DFT results

## HfGaAl2 in I4/mmm
r²SCAN results
unit cell volume: 136.0 Å³
number of formula units Z: 2

## monoclinic Ti7N9 (titanium nitride) in C2/m, No. 12
r²SCAN results
cell volume (Z = 2): 334.1 Å³
volume per atom: 10.44 Å³

## orthorhombic Hf-Pt-Ga compound HfPt2Ga2 in Pmmn, No. 59
r²SCAN results
unit-cell volume: 178.6 Å³
number of atoms in the cell: 10

## tetragonal Ba6SiGeO10 in I-42m, No. 121
rigid-ion Morse (force field) results
unit-cell volume: 623.6 Å³
number of formula units Z: 2

## orthorhombic HfZrSi2O8 in C222, No. 21
SevenNet-0 (machine-learned potential) results
cell volume: 283.0 Å³
number of atoms in the cell: 24

## tetragonal MgAu5Ge (magnesium gold germanide) in P4/mmm, No. 123
r²SCAN results
volume of the conventional unit cell (7 atoms): 127.3 Å³

## AlBN2 in Pmn21
r²SCAN results
cell volume: 64.14 Å³
number of atoms in the cell: 8

## Hf2CuSi3 in P21/m
r²SCAN results
cell volume V: 181.4 Å³
number of formula units Z: 2

## monoclinic Nb-Pt-Ag compound NbPtAg4 in P2/m, No. 10
PET-MAD-S 1.6 (machine-learned potential) results
volume of the unit cell (6 atoms): 102.5 Å³

## AuGe2 in C2/c
PBEsol results
cell volume V (12 atoms): 218.5 Å³
volume per atom: 18.21 Å³

## monoclinic HfSnO4 (hafnium tin oxide) in C2/c, No. 15
MACE-MPA-0 (machine-learned potential) results
conventional cell volume: 279.3 Å³
number of formula units Z: 4

## monoclinic Zr3Se4TeS in Cm, No. 8
r2SCAN+rVV10 results
unit cell volume: 474.8 Å³
number of atoms in the cell: 18

## Cu2IrOsO6 in R-3
PBE results
unit cell volume (hexagonal axes): 320.6 Å³
number of formula units Z: 3
volume per atom: 10.69 Å³

## RbKSc2S4 in P-6m2
r²SCAN results
volume of the unit cell: 189.3 Å³
number of formula units Z: 1

## Zr3Rh2PdZn2Al in Amm2
r²SCAN results
unit cell volume (Z = 2): 306.4 Å³

## monoclinic In2SeS in P2_1/m, No. 11
PBE+D3(BJ) results
volume of the conventional unit cell (8 atoms): 196.5 Å³

## cubic Y-Au-Tl compound YAu2Tl in Fm-3m, No. 225
r²SCAN results
conventional cell volume: 349.6 Å³
number of atoms in the cell: 16

## tetragonal YScV2O8 (yttrium scandium vanadium oxide) in I-4, No. 82
GAM results
cell volume V (24 atoms): 278.5 Å³
volume per atom: 11.60 Å³

## MgZnPb2Br8 in C2/m
HSE06+D3(BJ) results
unit cell volume (24 atoms): 705.8 Å³

## triclinic Li2W2O7 (lithium tungsten oxide) in P-1, No. 2
r²SCAN results
conventional cell volume (22 atoms): 271.9 Å³
volume per atom: 12.36 Å³

## Ba2Ag2CSe in P-6m2
revPBE+D3(BJ) results
unit-cell volume (6 atoms): 148.2 Å³
volume per atom: 24.70 Å³

## hexagonal Ba-Mg-Ag compound BaMg2Ag3 in P6/mmm, No. 191
PBEsol results
unit cell volume: 138.7 Å³
number of atoms in the cell: 6

## orthorhombic Ag2ZnSiS2Se2 in Fmm2, No. 42
BEEF-vdW results
unit cell volume: 754.9 Å³
number of atoms in the cell: 32

## tetragonal AgCuIn2Te4 (silver copper indium telluride) in I-42m, No. 121
r2SCAN+D3(BJ) results
cell volume: 504.5 Å³
number of atoms in the cell: 16
volume per atom: 31.53 Å³